DFT results

[PBEsol] monoclinic In3BN2As2 (space group Cm): unit cell volume = 280.6 Å³, number of formula units Z = 2
[PBE] trigonal GaAl2P2As (space group P3m1): unit cell volume (6 atoms) = 130.9 Å³, volume per atom = 21.82 Å³
[PBEsol] monoclinic ordered Si0.5Ge2.5P4 (space group Cc): unit cell volume (56 atoms) = 1165 Å³
[LDA] trigonal Sn2Ta4C3Ge3 (space group P3m1): unit cell volume (Z = 1) = 211.0 Å³, volume per atom = 17.58 Å³
[PBEsol] tetragonal KNaPo (space group P4/nmm): unit cell volume = 218.8 Å³, number of formula units Z = 2
[PBE] rhombohedral ScGaO3 (space group R-3): unit cell volume (hexagonal axes, 30 atoms) = 331.9 Å³
[r2SCAN] orthorhombic Cu2AuAl (space group Pmmn): unit cell volume (8 atoms) = 108.8 Å³
[HISS] tetragonal FeIr2Cd3 (space group P4/mmm) (remark: not the ground state): unit cell volume (6 atoms) = 99.53 Å³
[PBEsol] hexagonal WTiC2 (space group P-6m2): unit cell volume = 46.95 Å³, number of atoms in the cell = 4
[PBE] InSc3N4 (space group P-6m2): unit cell volume = 111.5 Å³, number of formula units Z = 1, volume per atom = 13.93 Å³
[PET-OMat-S (machine-learned potential)] rhombohedral Au2In2SnBi (space group R3m): unit cell volume (hexagonal axes) = 478.3 Å³, number of atoms in the cell = 18
[PET-MAD-S 1.6+D3(BJ) (machine-learned potential)] monoclinic Zn2As3Br (space group C2/c): unit cell volume (Z = 4) = 532.3 Å³
[HSE06] Na3AgBr3I (space group Cm): unit cell volume = 581.3 Å³, number of atoms in the cell = 16
[PBE] monoclinic In6Te4Se5 (space group Cm): unit cell volume (30 atoms) = 999.3 Å³
[revTPSS] V2MnFe (space group Fm-3m): unit cell volume (16 atoms) = 182.3 Å³
[PET-MAD-S 1.6 (machine-learned potential)] orthorhombic Mg2ZnGa5 (space group Cmmm): unit cell volume (16 atoms) = 282.3 Å³